Simulation summary

Ta<sub>2</sub>WNb in F-43m | PET-OMAD-S (machine-learned potential) | unit cell volume: 272.6 Å³ | number of formula units Z: 4
Nb<sub>4</sub>AlGeC<sub>2</sub> in P-6m2 | HSE06 | unit cell volume (Z = 1): 114.0 Å³
Li<sub>4</sub>BeGeSi<sub>2</sub> in P3m1 | r2SCAN | volume of the unit cell (Z = 1): 124.5 Å³ | volume per atom: 15.56 Å³
Co3Ru3MoTa in P-4m2, No. 115 | SevenNet-0 (machine-learned potential) | cell volume V (8 atoms): 107.5 Å³
ZrPt<sub>3</sub>S<sub>8</sub> in P-3m1 | PET-OMat-S+D3(BJ) (machine-learned potential) | unit cell volume: 229.9 Å³ | number of atoms in the cell: 12
AgCuPdO<sub>2</sub> in P2 | r2SCAN | cell volume: 265.8 Å³ | number of atoms in the cell: 20 | volume per atom: 13.29 Å³
CuHg<sub>2</sub>GaS<sub>4</sub> in Fmm2 | PBEsol | unit cell volume: 692.7 Å³ | number of formula units Z: 4
AuScZn2 in Fm-3m | vdW-DF-cx | unit-cell volume: 254.3 Å³ | number of formula units Z: 4
rock-salt lead telluride | optB86b-vdW | cell volume (Z = 4): 275.3 Å³
CdHgZn<sub>2</sub>P<sub>2</sub>Cl<sub>2</sub> in Pmm2 | PET-OMAD-S (machine-learned potential) | cell volume: 194.5 Å³ | number of formula units Z: 1
Mg<sub>5</sub>CuAu<sub>6</sub> in Immm | r2SCAN | unit-cell volume: 406.1 Å³ | number of atoms in the cell: 24
TlHfSe<sub>2</sub> in P3m1 | r2SCAN+rVV10 | conventional cell volume: 108.0 Å³ | number of formula units Z: 1
MoReS<sub>2</sub>Se<sub>2</sub> in P-6m2 | PBE+D3(BJ) | unit cell volume: 111.9 Å³ | number of atoms in the cell: 6
Na8HfO6 in R-3 | SevenNet-0 (machine-learned potential) | unit cell volume (hexagonal axes): 591.2 Å³ | number of formula units Z: 3 | volume per atom: 13.14 Å³
cubic GeTe in Fm-3m | HSEsol | volume of the unit cell: 205.6 Å³ | number of formula units Z: 4
BaAu<sub>2</sub>Zn<sub>2</sub> in I4/mmm | SOGGA | unit cell volume (10 atoms): 217.9 Å³